Simulation summary

With r²SCAN, we obtain for LaAuO2 [R-3m] a self-trapped hole (STH) binding energy of 0.48 eV and a single-particle level of the hole polaron measured from the VBM of 1.26 eV.
With r²SCAN, we obtain for ErBO$_3$ [R-3c, No. 167] a self-trapped hole (STH) binding energy of 0.77 eV and a single-particle level of the hole polaron measured from the VBM of 2.06 eV.
With r²SCAN, we obtain for ZnSnF$_6$ [R-3, No. 148] a self-trapped hole (STH) binding energy of 1.14 eV.